{"compound": "Ag2IrCl8", "space_group": "C2/m", "method": "r2SCAN+rVV10", "saturation magnetization [T]": 0.041}
{"compound": "Ba3Sc2HfO9", "space_group": "P-3m1, no. 164", "method": "r²SCAN", "saturation magnetization [T]": 0.11, "spin polarization of the density of states at the Fermi level [%]": -100}
{"compound": "ScCrFe", "space_group": "C2/m", "method": "r²SCAN", "saturation magnetization [T]": 0.40, "spin polarization of the density of states at the Fermi level [%]": -39}
{"compound": "RhIrAsO6", "space_group": "P-31c, no. 163", "method": "r²SCAN", "saturation magnetization [T]": 0.12, "spin polarization of the density of states at the Fermi level [%]": -73}
{"compound": "Sr12MgAu5", "space_group": "Immm, no. 71", "method": "r²SCAN", "saturation magnetization [T]": 0.003, "spin polarization of the density of states at the Fermi level [%]": 13}
{"compound": "V3WO4(PO4)4", "space_group": "P2", "method": "r2SCAN+U+rVV10", "saturation magnetization [T]": 0.038, "spin polarization of the density of states at the Fermi level [%]": 100}
{"compound": "LaCo5Ga7", "space_group": "Imm2, no. 44", "method": "r²SCAN", "saturation magnetization [T]": 0.47, "spin polarization of the density of states at the Fermi level [%]": -37}
{"compound": "NaAlCrF6", "space_group": "Imma, no. 74", "method": "r2SCAN+U", "saturation magnetization [T]": 0.41}